Computed values

Calculations on tetragonal GaInCu₂Te₄ in I4̄, tetragonal with r²SCAN+rVV10 and r²SCAN yield an elastic constant (C11) of 75.4 GPa, an elastic constant (C12) of 44.7 GPa, an elastic constant (C13) of 44.6 GPa, an elastic constant (C33) of 75.3 GPa, an elastic constant (C44) of 33.0 GPa and an elastic constant (C66) of 33.5 GPa.
With HSE06 + SOC, we obtain for In₀.₂₅Ga₀.₇₅Sb/In₀.₃₇₅Al₀.₆₂₅Sb (substrate: In₀.₂₅Al₀.₇₅Sb(001)) an electron barrier from the first layer into the second of 0.726 eV, a hole barrier from the first layer into the second of 0.279 eV, a calculated first layer's gap of 0.244 eV and a calculated second layer's gap of 1.25 eV.
Calculations on tetragonal GaPd₆Ta in P4/mmm, tetragonal with r2SCAN yield an electrons per atom (filled shells, Ta 5d) of 3.6, a band centre from the Fermi level (filled shells, Ta 5d) of -3.82 eV, an electrons per atom (filled shells, Pd 4d) of 9.2, a band centre from the Fermi level (filled shells, Pd 4d) of -3.50 eV, an electrons per atom (filled shells, Ga 4s) of 1.3 and a band centre from the Fermi level (filled shells, Ga 4s) of -6.63 eV.
With r2SCAN, we obtain for the (100) surface of CoSbSe in P2/m a work function of 4.75 eV.
With r2SCAN, we obtain for orthorhombic ZnY₃S₂ in Immm, orthorhombic an elastic constant (C44) of 33.4 GPa, an elastic constant (C55) of 79.7 GPa and an elastic constant (C66) of 34.6 GPa.
With r2SCAN, we obtain for Hf2FeCo in P4/mmm a reflectance (450 nm) of 50 %, a reflectance (550 nm) of 48 %, a reflectance (633 nm) of 45 % and a reflectance (650 nm) of 44 %.
Calculations on the orthorhombic perovskite barium titanate (010)/B1 lutetium nitride (100) interface with r²SCAN+rVV10 with HSE06 band edges yield a valence offset (film less substrate) of -3.30 eV and a conduction offset (film less substrate) of -0.85 eV.
Calculations on Sc12Ni5Sn in Immm with r2SCAN yield a states at Fermi level with spin-orbit coupling of 0.89 per eV per atom.
Calculations on a zirconium substitutional on hafnium paired with a calcium substitutional on hafnium in baddeleyite-type hafnium(IV) oxide with HSE06 yield a binding energy (positive if they attract) (Ca_Hf(-2) + Zr_Hf(0) → Ca_Hf–Zr_Hf(-2)) of 0.05 eV.
Calculations on tetragonal CdTi in P4/nmm, tetragonal with r2SCAN yield a magnetic moment of 0.00 μB per atom.
Calculations on monoclinic HgCsHF₆ in Cm, monoclinic with r2SCAN yield a mean Bader basin volume (Cs) of 34.9 Å³, a mean Bader basin volume (Hg) of 14.3 Å³, a mean Bader basin volume (H) of 0.9 Å³ and a mean Bader basin volume (F) of 16.0 Å³.
With r2SCAN, we obtain for orthorhombic Ir₃Rh in Cmmm, orthorhombic an interband ε2 (0.5 eV) of 90, an interband ε2 (0.75 eV) of 67, an interband ε2 (1 eV) of 49, an interband ε2 (1.25 eV) of 40, an interband ε2 (1.5 eV) of 37 and an interband ε2 (2 eV) of 36.
Calculations on trigonal MgSr₂H₆ in P3̄m1, trigonal with r2SCAN yield a field gradient Vzz (Sr) of -3.63 ×10²¹ V/m², a field gradient's asymmetry (Sr) of 0.00, a quadrupole coupling size (Sr) of 26.8 MHz, a highest NQR line (Sr) of 4.46 MHz, a field gradient Vzz (Mg) of 0.90 ×10²¹ V/m² and a field gradient's asymmetry (Mg) of 0.00.
Calculations on Li on Zn's site in MgZnSe2 in Pna21 (in the growth that favours it most) with r²SCAN+rVV10 with HSE06 band edges (remark: further charges may be stable) yield a formation energy with Fermi level at valence band top (charge +1) of 1.39 eV, a formation energy with Fermi level at valence band top (charge 0) of 1.05 eV and a formation energy with Fermi level at valence band top (charge -1) of 1.60 eV.
With r²SCAN+U, we obtain for La3MgTi4O12 in P1 a bulk modulus of 169 GPa.
Calculations on the cubic Zn₂La₄O(311) surface in Fd3̄m, cubic with r²SCAN+rVV10 yield a surface energy of 1.11 J/m².
With HSE06 + SOC, we obtain for aluminum arsenide/indium phosphide (substrate: GaP₀.₃₇₅Sb₀.₆₂₅(110)) an electron barrier from the first layer into the second of -0.450 eV, a hole barrier from the first layer into the second of 0.019 eV, a calculated first layer's gap of 1.835 eV and a calculated second layer's gap of 1.404 eV.
Calculations on positive charge carriers (holes) in tetragonal RhAsO₄ in I4₁md, tetragonal with r²SCAN + SOC (remark: The undoped crystal's own electrons and holes change the coefficient by 10 μV/K or more up to 10¹⁹ per cm³ at 300 K, up to 10²⁰ at 600 K and up to 10²¹ at 900 K, and the second set's often at heavier doping and lower temperature too. Those values, of which some even have their sign reversed, hang on the gap, and on giving electrons and holes the same relaxation time. r2SCAN usually makes a gap too narrow. HSE06 gives these bands a gap of 1.50 eV) yield a Seebeck coefficient at 900 K (doping 1e+18 per cm³) of -164 μV/K, a Seebeck coefficient at 900 K (doping 1e+19 per cm³) of -161 μV/K, a Seebeck coefficient at 900 K (doping 1e+20 per cm³) of -87 μV/K and a Seebeck coefficient at 900 K (doping 1e+21 per cm³) of 203 μV/K.
With r2SCAN, we obtain for orthorhombic HfPTe in Immm, orthorhombic a states at Fermi level with spin-orbit coupling of 0.05 per eV per atom.
With r²SCAN+rVV10 shifted to the HSE06 gap, we obtain for WMoSe4 in Cmm2 a calculated onset above band gap of 0.40 eV, an onset of direct absorption at 10 per μm of 2.01 eV, a direct absorption at 589 nm of 13 per μm and an efficiency of an ideal solar cell 0.5 μm thick by direct absorption of 18.8 %.
Experiment gives Pr2O3 (Ia-3) a density of 6.32 g/cm³ (cubic, theoretical density). With r2SCAN, we obtain for cubic dipraseodymium trioxide a density of 6.16 g/cm³ and an energy above competing phases of -447 meV/atom.
Calculations on a neutral vacancy on the phosphorus sublattice in hexagonal NiWP in P6̄2m, hexagonal (site 2d at 1/3 2/3 0.5, P-rich) with r2SCAN yield a unrelaxed formation energy of 2.25 eV and a change of net moment of 0.0 μB.
With r²SCAN + SOC, we obtain for electrons in PtS2 in R-3m (remark: The undoped crystal's own electrons and holes change the coefficient by 10 μV/K or more up to 10¹⁸ per cm³ at 900 K, and the second set's often at heavier doping and lower temperature too. Those values hang on the gap, and on giving electrons and holes the same relaxation time. r2SCAN usually makes a gap too narrow. HSE06 gives these bands a gap of 1.77 eV) a Seebeck coefficient at 900 K (doping 1e+18 per cm³) of -670 μV/K, a Seebeck coefficient at 900 K (doping 1e+19 per cm³) of -558 μV/K, a Seebeck coefficient at 900 K (doping 1e+20 per cm³) of -363 μV/K and a Seebeck coefficient at 900 K (doping 1e+21 per cm³) of -179 μV/K.
Calculations on a germanium substitutional on aluminum in a-Al₂O₃ (mean over sites) with HSE06 (remark: this method missed its lab check; a learned potential made the glass) yield a vertical level above valence band (charge -1 to 0) of 0.90 eV and a vertical level below conduction band (charge -1 to 0) of 4.56 eV.